Simulation summary

With r2SCAN, we obtain for Sc7Ru3 in C2/m a colour CIELAB (L*) of 80, a colour CIELAB (a*) of 0.00, a colour CIELAB (b*) of 2 and a colour CIELAB (C*) of 2.
Calculations on the (010) surface of Pt6Cu5Al in Cmmm (11.7 Å film) with PBEsol yield a work function of 5.2 eV.
Calculations on Y3Pt4Zn2 in C2/m with r2SCAN (remark: metallic, and in good metals electrons carry most of the heat) yield a bulk over shear modulus of 4.28, a longitudinal sound speed of 3.70 km/s, a transverse sound speed of 1.56 km/s, a mean sound speed of 1.76 km/s, a Debye temperature of 194 K and a minimum lattice thermal conductivity of 0.52 W/(m K).
Experiment gives AgInO2 (R-3m) a band gap of 2.0 eV. Calculations on delafossite silver indium oxide in R-3m with GW (G₀W₀@r2SCAN) yield a computed band gap of 1.8 eV.
With HSE06 with spin–orbit coupling, we obtain for holes in CuCoPtS4 in Imma a highest power factor over relaxation time (300 K) of 13 ×10¹⁰ W/(m K² s), a highest power factor over relaxation time (600 K) of 39 ×10¹⁰ W/(m K² s) and a highest power factor over relaxation time (900 K) of 62 ×10¹⁰ W/(m K² s).
With r2SCAN+rVV10, we obtain for TiSiOF6 in P1 a net moment of 0.0 μB per atom.
Calculations on Hf3Sb in Pm-3m with rev-vdW-DF2 yield a lowest optical phonon at the zone centre (negative if imaginary) of 123.4 cm⁻¹.
Calculations on BaRhAl in Pnma with r2SCAN yield an energy of formation of -0.5 eV per atom.
With SOGGA, we obtain for BaCuMnTe3 in P21/m a density of states within about 0.4 eV of the Fermi level of 0.451 states/eV per atom, a spin polarisation near the Fermi level of 65.00 % and a largest spin moment on one atom of 3.744 μB.
With r2SCAN+rVV10, we obtain for Bi4Sb2S9 in C2/c an energy of formation of -0.3 eV per atom.
With SOGGA11, we obtain for Pd3Au2Sn3 in R-3m an energy of formation of -0.3 eV per atom.
Calculations on Zr2IrPd in P21/m with r2SCAN yield an electrons per atom (filled shells, Zr 4d) of 2.9, a band centre from the Fermi level (filled shells, Zr 4d) of -2.55 eV, an electrons per atom (filled shells, Ir 5d) of 8.0, a band centre from the Fermi level (filled shells, Ir 5d) of -3.08 eV, an electrons per atom (filled shells, Pd 4d) of 9.2 and a band centre from the Fermi level (filled shells, Pd 4d) of -3.82 eV.
Calculations on Sr2Pt2Ga in Immm with r2SCAN yield an interband ε2 (3 eV) of 8.3 and an interband ε2 (5 eV) of 5.6.
Calculations on LaIrPt in P-6m2 with r2SCAN yield an electrons per atom (filled shells, La 5d) of 2.0, a band centre from the Fermi level (filled shells, La 5d) of -2.71 eV, an electrons per atom (filled shells, La 4f) of 0.2, a band centre from the Fermi level (filled shells, La 4f) of -1.68 eV, an electrons per atom (filled shells, Ir 5d) of 8.1 and a band centre from the Fermi level (filled shells, Ir 5d) of -2.12 eV.
With r2SCAN, we obtain for filled skutterudite NdOs4P12 a density of 7.99 g/cm³, an energy above competing phases of 14 meV/atom and a states at Fermi level of 0.28 per eV per atom.
With r2SCAN, we obtain for amorphous (Al2O3)0.679(La2O3)0.156(SiO2)0.165 (remark: a learned potential made the glass) a static dielectric constant of 10.452.
With r2SCAN+rVV10, we obtain for LiBr(100) [Fm-3m] covered by Ir3Ge7(100) [Im-3m] a shortest distance across of 2.64 Å and an interface dipole of 0.89 eV.
Calculations on ordered Ba2.5Sr2.5Bi3 in Amm2 with r2SCAN+rVV10 yield an elastic constant (C11) of 43.8 GPa, an elastic constant (C12) of 11.6 GPa, an elastic constant (C13) of 11.1 GPa, an elastic constant (C22) of 66.9 GPa, an elastic constant (C23) of 20.7 GPa and an elastic constant (C33) of 69.4 GPa.
With PET-MAD-S 1.6+D3(BJ) (machine-learned potential), we obtain for LiTaRuSn in F-43m an energy of formation of -0.4 eV per atom.
With r2SCAN, we obtain for a CaMg2As2(10-12) slab in P-3m1 (outermost layer As, subsurface Mg, from the bulk band edges) a surface ionization energy of 4.5 eV.
With r2SCAN+rVV10, we obtain for the La2SiO5(−101)/CuAu(101) interface (remark: this method failed a lab check: a work of adhesion's change between two substrates) a work of separation of 0.85 J/m², a work of adhesion (at most twice the metal's surface energy) of 0.85 J/m² and a contact angle of 113 degrees.
Calculations on SrRhAl4Si2 in P4/mmm with r2SCAN yield a mean Bader charge (Sr) of 1.33 e, a mean Bader charge (Rh) of -4.30 e, a mean Bader charge (Al) of 1.73 e and a mean Bader charge (Si) of -1.97 e.
Calculations on amorphous (In2O3)0.724(SnO2)0.276 with r2SCAN+rVV10 (remark: a learned potential made the glass; this method failed its lab check; its conductivities tend to be low) yield a Allen-Feldman thermal conductivity at 300 K of 0.808 W/(m K) and a thermal diffusivity at 300 K of 0.326 mm²/s.
In experiments on BiTaO4 (phase not stated), the density is 9.149 g/cm³ (from XRD lattice parameters). Calculations on bismuth tantalate (BiTaO4) in I41/amd with HSE06 yield a density of 7.990 g/cm³, a mean distance to the nearest neighbour of 1.934 Å, a lattice constant a of 7.451 Å, a lattice constant c of 6.796 Å and a mean distance from the Ta site to its 4 nearest neighbours of 1.847 Å.